Compound  Space group  Theory  Result
Ca2 Li1 Np1 O6  R3, #146  r²SCAN shifted to the HSE06 gap  n_o(589 nm) 2.09; RI at 589 nm (along c) 2.05
Na14 S9 Zn2  P-3, #147  r²SCAN shifted to the HSE06 gap  n_o(589 nm) 1.95; RI at 589 nm (along c) 1.94
K3 Np2 Pu1 S6  C2/m, #12  r²SCAN+rVV10 shifted to the HSE06 gap  real part of the refractive index for E ∥ a at 589 nm 2.25; refractive index n_b at 589 nm 2.31; refractive index n for 589 nm light polarised normal to (001) 2.25
La2 O1 Te2  Ibam, #72  r²SCAN+rVV10 shifted to the HSE06 gap  real part of the refractive index for E ∥ a at 589 nm 3.00; refractive index n_b at 589 nm 3.24; RI at 589 nm (along c) 3.09
Ba3CrPu2O9  P-3m1  r²SCAN shifted to the HSE06 gap  n_o(589 nm) 2.53; RI at 589 nm (along c) 2.24
Cu1 Lu1 S2 Se1 Sr1  Cmcm, #63  r²SCAN shifted to the HSE06 gap  real part of the refractive index for E ∥ a at 589 nm 2.62; refractive index n_b at 589 nm 2.53; RI at 589 nm (along c) 2.62
C12H10O4  P-1, #2  r²SCAN+rVV10 shifted to the HSE06 gap  refractive index at 589 nm in a direction 32° from the a axis 1.53; refractive index at 589 nm in a direction 51° from the b axis 2.02; refractive index at 589 nm in a direction 39° from the b axis 2.29
SrMgF4  P21  r²SCAN shifted to the HSE06 gap  refractive index n at 589 nm for polarisation normal to (100) 1.43; refractive index n_b at 589 nm 1.44; RI at 589 nm (along c) 1.44
In1 O6 Ru1 Sr2  C2/m, #12  r²SCAN shifted to the HSE06 gap  refractive index at 589 nm in a direction 9° from the a axis 2.39; refractive index at 589 nm in a direction 48° from the b axis 2.40; refractive index at 589 nm in a direction 42° from the b axis 2.43
Cd1 Cs1 Na1 S2  I-4m2, #119  r²SCAN+rVV10 shifted to the HSE06 gap  n_o(589 nm) 2.21; RI at 589 nm (along c) 2.17
Li2 Ni2 O6 Pt1  C2/m, #12  r²SCAN+U shifted to the HSE06 gap  principal refractive index at 589 nm (axis inclined 11° to c) 2.29; refractive index n_b at 589 nm 2.88; refractive index at 589 nm in a direction 31° from the a axis 3.15